First-principles data

- RbKAu2Te2 (P-3m1): HSE06 hybrid DFT calculated band-gap energy 0.00 eV
- Li4Re4O7SeF16 (Pm): HSE06 hybrid DFT calculated band-gap energy 2.25 eV
- BiICl2 (P-1): DD-RSH-CAM with spin-orbit coupling calculated band-gap energy 3.18 eV
- thorium tritelluride (ThTe3) (P21/m): HSE06 hybrid DFT calculated band-gap energy 1.00 eV
- aluminium monoselenide (AlSe) (Pnnm): HSE06 hybrid DFT calculated band-gap energy 2.33 eV
- NiBiSe (P213): DFT-LDA calculated band-gap energy 0.00 eV
- Ti2Pd3Pt3 (P63/mmc): r2SCAN meta-GGA calculated band-gap energy 0.00 eV
- AsPI6 (R3): PBE0 calculated band-gap energy 3.23 eV
- Ag3B6O10I (R3m): HSE06 hybrid DFT calculated band-gap energy 3.53 eV
- Y2IrH2 (I4/mmm): r2SCAN meta-GGA calculated band-gap energy 0.00 eV
- CuAu-ordered GaAlN2, biaxially strained by +1% in the (001) plane: GW (G0W0 from PBE) calculated band-gap energy 4.25 eV
- KCuI4 (Cmcm): HSE06 hybrid DFT calculated band-gap energy 1.90 eV
- Hf3Zr3RhIn2 (P-62m): r2SCAN meta-GGA calculated band-gap energy 0.00 eV
- TlTaB2O6 (Pmn21): r2SCAN meta-GGA calculated band-gap energy 4.13 eV
- TaNbN2 (P4/mmm), on the lattice of TaNbC2: r²SCAN+SOC calculated band-gap energy 0.00 eV
- rock-salt YSe (Fm-3m), -2% biaxial strain in the (001) plane: r2SCAN meta-GGA calculated band-gap energy 0.00 eV; vs experiment: unstrained YSe (Fm-3m): band gap = 0 eV (a metal, no gap)